We ran r2SCAN with spin–orbit coupling on C18H36La2O18S6 in P-1 and found that its spin-orbit-induced spin splitting in the valence band is 0.00 meV, its valence-band linear Rashba/Dresselhaus spin-splitting coefficient is 0.00 eV Å, its conduction-band spin splitting is 0.00 meV and its spin-splitting coefficient α_CB is 0.00 eV Å.
When Ba2Pt5Ag5 in Pmmm is calculated with r2SCAN meta-GGA, the reflectance at 450 nm is 54 %, the reflectance at 550 nm is 56 %, the reflectance at 633 nm is 56 % and the reflectance at 650 nm is 57 %.
When Mg14ZnVO16 in P4/mmm is calculated with r2SCAN+U, the ratio of bulk to shear moduli (K/G) is 1.32, the longitudinal speed of sound is 9.31 km/s, the transverse sound velocity is 5.72 km/s, the Debye sound velocity v_D is 6.31 km/s, the Debye temperature is 891 K and the minimum lattice thermal conductivity κ_min is 2.6 W/(m·K).
When Cu2MnGeS4 in Pmn2_1 is calculated with r2SCAN shifted to the HSE06 gap, the refractive index n along [100] at λ = 589 nm is 2.94, the b-axis refractive index at 589 nm is 3.05 and the refractive index n_c at 589 nm is 3.07.
When P63/mmc AuSn(10-10) on Amm2 BaTiO3(100) is calculated with r2SCAN+rVV10, the minimum interfacial distance is 2.13 Å and the interface dipole potential is 0.20 eV.
We ran MACE-MPA-0 (machine-learned potential) on Ga5P2AsSb2 in R3m and found that its Hill-averaged shear modulus G_H is 30.27 GPa, its Young's modulus (Voigt–Reuss–Hill average) is 77.73 GPa, its c11 is 100.3 GPa, its c12 is 36.17 GPa, its c13 is 35.49 GPa and its c33 is 127.4 GPa.
We ran PET-OMat-S (machine-learned potential) on Sr3CaRu4P4 in I4mm (remark: doubtful: the cell and its end members may not have kept one structure) and found that its enthalpy of mixing ΔH_mix from the P4/nmm end members SrRuP and CaRuP is -1.237 meV/atom.
When La2Ir3AgGa4 in P-4m2 is calculated with r2SCAN meta-GGA, the worst-axis ρ_0λ is 38.2 ×10⁻¹⁶ Ω m².
When HfGe2 on Si(110) is calculated with r2SCAN meta-GGA, the interface energy is 0.61 J m⁻².
When rutile germanium(IV) oxide (T = 600 K) is calculated with r2SCAN meta-GGA, the 50% thermal conductivity accumulation frequency is 143 cm-1 and the 90% thermal conductivity accumulation frequency is 353 cm-1.
When La2CoTiO6 in P2_1/c is calculated with r2SCAN+U and HSE06, the strongest IR peak position is 244 cm-1, the I_IR of the strongest band is 1137 km/mol, the total integrated IR intensity is 11687 km/mol and the largest ω_LO among the polar modes is 677 cm-1.
We ran r2SCAN with HSE06 band edges on a vacant sulfur site in Ag2CuAsS4 in I-4 (in the growth limit that most favours this defect) (remark: further charges may be stable) and found that its E_f(q = 0, E_F = E_VBM) is 0.74 eV.
When free holes in yttrium orthoscandate in P6_3cm is calculated with HSE06 with spin–orbit coupling, the maximum power factor per unit relaxation time (PF/τ) at 300 K is 15 ×10¹⁰ W/(m K² s).
We ran HSE06 hybrid DFT on TiNbI6 in C2/m and found that its calculated band gap is 1.0 eV.
When La3ZnO in Imma is calculated with r2SCAN+rVV10 (remark: metallic, and in good metals electrons carry most of the heat), the ratio of bulk to shear moduli (K/G) is 2.72, the longitudinal speed of sound is 3.91 km/s, the transverse sound velocity is 1.94 km/s, the Debye sound velocity v_D is 2.18 km/s, the Debye temperature is 222 K and the minimum lattice thermal conductivity κ_min is 0.51 W/(m·K).
When ordered FeTe0.75Se0.25 in Cmm2 is calculated with r2SCAN+rVV10, the magnitude of m_s(Fe) with SOC is 3.04 μ_B.